{"compound": "BiSiSe3", "space_group": "R-3", "method": "r²SCAN+rVV10", "exfoliation energy [meV/Å²]": 15.6, "exfoliation energy [meV/atom]": 63, "layer ionisation energy [eV]": 5.99}